* ErPdSb in F-43m, cubic: r2SCAN+SOC (remark: The undoped crystal's own electrons and holes change the coefficient by 10 μV/K or more up to 10¹⁸ per cm³ at 300 K, up to 10¹⁹ at 600 K and up to 10²⁰ at 900 K, and the second set's often at heavier doping and lower temperature too. Those values hang on the gap, and on giving electrons and holes the same relaxation time. In the DFT code and without spin-orbit coupling, HSE06 gives these bands a gap of 0.43 eV) undoped Seebeck coefficient at room temperature 112 μV K⁻¹, undoped Seebeck coefficient at 600 K 40 μV K⁻¹, undoped Seebeck coefficient at 900 K 20 μV K⁻¹
* Bi2Se3 in R-3m: r2SCAN+rVV10 calculated monolayer band gap 1.21 eV, calculated minimum vertical band gap of the free-standing layer 1.56 eV, calculated energy gap of an isolated layer including spin–orbit effects 0.60 eV
* MgRh2RuO6 in R3, rhombohedral: r²SCAN per-atom electron population of the occupied Rh(4d) states 7.3, centroid of the occupied Rh 4d PDOS (E_VBM = 0) -2.87 eV, per-atom electron population of the occupied Ru(4d) states 5.9, centroid of the occupied Ru 4d PDOS (E_VBM = 0) -3.68 eV, per-atom electron population of the occupied O(2p) states 5.0, centroid of the occupied O 2p PDOS (E_VBM = 0) -4.91 eV
* Y3Ni4Ga4 in Immm, orthorhombic: r²SCAN electronic DOS at the Fermi energy 0.60 per eV per atom
* NbFe2Co8 in C2/m, +3.6% shear strain between [010] and [100]: HSE calculated E_gap 0.0 eV
* Nb3O5 in Cc, monoclinic: GW (G₀W₀@HSE06) Z_VBM 0.74, spectral weight of the quasiparticle peak at the CBM 0.75
* CrRh7 in Fm-3m, cubic: r²SCAN site-projected magnetic moment of Cr 2.90 Bohr magnetons
* half-Heusler TiPtGe in F-43m, +2.4% biaxial strain in the (110) plane, other dimensions held: TASK hole eff. mass (directional harmonic avg.) 0.561 m0
* Y3AgAu2Zn2In in Amm2: r²SCAN electric field gradient (EFG) Vzz at silver nuclei -3.18 ×10²¹ V/m², silver electric field gradient (EFG) asymmetry parameter 0.52, electric field gradient (EFG) Vzz at zinc nuclei -2.31 ×10²¹ V/m², zinc electric field gradient (EFG) asymmetry parameter 0.30, magnitude of e²qQ/h at the Zn site 6.81 MHz, highest NQR transition frequency for Zn 2.01 MHz
* silver chromate (Ag2CrO4) in Fd-3m, cubic: r2SCAN+SOC (remark: The undoped crystal's own electrons and holes change the coefficient by 10 μV/K or more up to 10¹⁸ per cm³ at 900 K, and the second set's often at heavier doping and lower temperature too. Those values hang on the gap, and on giving electrons and holes the same relaxation time. r2SCAN usually makes a gap too narrow. HSE06 gives these bands a gap of 2.42 eV) undoped Seebeck coefficient at 900 K 19 μV K⁻¹
* Eu2GeI6 in P-31m, trigonal: r2SCAN+rVV10 net magnetic moment μ 1.6 μB/atom
* BiRhTiO6 in P312: r²SCAN electric field gradient (EFG) Vzz at titanium nuclei -0.09 ×10²¹ V/m², titanium electric field gradient (EFG) asymmetry parameter 0.00, magnitude of e²qQ/h at the Ti site 0.530 MHz, highest NQR transition frequency for Ti 0.114 MHz, electric field gradient (EFG) Vzz at oxygen nuclei 9.56 ×10²¹ V/m², oxygen electric field gradient (EFG) asymmetry parameter 0.89